Task: estimate the r2SCAN+rVV10 result for tetragonal MoO<sub>3</sub> (P4/ncc, no. 130).
Answer: cell volume 213.4 Å³ and number of formula units Z 4

Q: What does PBEsol give for Y4Te2Se (R-3m)?
A: The volume of the conventional unit cell (hexagonal axes) is 583.2 Å³, the number of atoms in the cell is 21 and the volume per atom is 27.77 Å³.

Q: What does r²SCAN give for monoclinic KBiIF<sub>3</sub> (C2/m, no. 12)?
A: The cell volume (Z = 4) is 545.0 Å³.

Q: What does r²SCAN give for cubic Ca<sub>48</sub>Ge<sub>7</sub>SiO<sub>64</sub> (Fm-3m, no. 225)?
A: The unit-cell volume is 6624 Å³, the number of formula units Z is 4 and the volume per atom is 13.80 Å³.

Q: What does r²SCAN give for UIr (I213)?
A: The cell volume V (Z = 8) is 289.8 Å³ and the volume per atom is 18.11 Å³.

Q: What does r²SCAN give for orthorhombic Li<sub>2</sub>CrO<sub>3</sub> (Fddd, no. 70)?
A: The unit cell volume (96 atoms) is 798.7 Å³.

Task: estimate the LDA result for tetragonal SnCuO<sub>2</sub> (P4mm, no. 99).
Answer: unit-cell volume 59.45 Å³ and number of atoms in the cell 4

Task: estimate the PBE result for tetragonal LiAgCl<sub>2</sub> (P4/mmm, no. 123).
Answer: conventional cell volume 76.23 Å³ and number of atoms in the cell 4

Q: What does LDA give for orthorhombic Sn<sub>2</sub>SiGe (Imm2, no. 44)?
A: The unit cell volume is 423.4 Å³ and the number of formula units Z is 4.

Task: estimate the r²SCAN result for tetragonal InNbO<sub>3</sub> (I4<sub>1</sub>md, no. 109).
Answer: cell volume 599.6 Å³, number of formula units Z 8 and volume per atom 14.99 Å³

Q: What does r²SCAN give for orthorhombic HfNb<sub>2</sub>WP<sub>4</sub> (Pmm2, no. 25)?
A: The conventional cell volume is 128.0 Å³ and the number of atoms in the cell is 8.

Q: What does LDA give for tetragonal BaAgSiGe<sub>2</sub> (I4mm, no. 107)?
A: The volume of the unit cell (Z = 2) is 209.7 Å³.

Task: estimate the r²SCAN result for rhombohedral La<sub>8</sub>Pt<sub>3</sub>Te<sub>5</sub> (R-3m, no. 166).
Answer: unit cell volume (hexagonal axes) 1550 Å³, number of formula units Z 3 and volume per atom 32.29 Å³

Task: estimate the PET-OMat-S (machine-learned potential) result for tetragonal PdAu<sub>6</sub>Ga (I4/mmm, no. 139).
Answer: unit cell volume 277.6 Å³ and number of atoms in the cell 16

Q: What does rev-vdW-DF2 give for tetragonal Zr<sub>2</sub>WAu (P4/mmm, no. 123)?
A: The cell volume (Z = 1) is 76.44 Å³.

Q: What does r2SCAN+U give for rhombohedral CoGaO<sub>3</sub> (R-3, no. 148)?
A: The unit cell volume (hexagonal axes) is 272.7 Å³ and the number of formula units Z is 6.

Q: What does PBE give for orthorhombic ordered Mg<sub>0.5</sub>Zn<sub>0.5</sub>O (Pmmn, no. 59)?
A: The unit cell volume (16 atoms) is 158.4 Å³.

Q: What does PBE give for tetragonal Ca<sub>2</sub>CrMoO<sub>8</sub> (I-4m2, no. 119) (remark: doubtful)?
A: The cell volume (Z = 2) is 355.0 Å³.

Q: What does r²SCAN give for orthorhombic RbTaWO<sub>6</sub> (Ima2, no. 46)?
A: The cell volume V (Z = 4) is 562.7 Å³.

Task: estimate the PBEsol result for Ta4V4Pd (Cm).
Answer: volume of the unit cell (Z = 2) 274.5 Å³

Q: What does MACE-MPA-0 (machine-learned potential) give for orthorhombic Mg<sub>2</sub>Cd<sub>2</sub>HgS<sub>5</sub> (Imm2, no. 44)?
A: The cell volume is 502.5 Å³ and the number of formula units Z is 2.

Q: What does WC give for monoclinic TiGeSi (C2/c, no. 15)?
A: The volume of the unit cell (Z = 4) is 178.1 Å³.

Q: What does r²SCAN give for Na2LaAcO2N2H2 (C2/m)?
A: The volume of the unit cell is 294.8 Å³ and the number of atoms in the cell is 20.

Task: estimate the r²SCAN result for orthorhombic Mg<sub>2</sub>HgTe<sub>3</sub> (Cmc2<sub>1</sub>, no. 36).
Answer: volume of the unit cell 824.6 Å³ and number of formula units Z 4